DFT results

Yb3P6O6N8 (P-3), calculated at 300 K by r2SCAN => phonon frequency below which 50% of the heat is carried for a grain size of 100 nm 315 cm^-1, phonon frequency below which 90% of the heat is carried for a grain size of 100 nm 591 cm^-1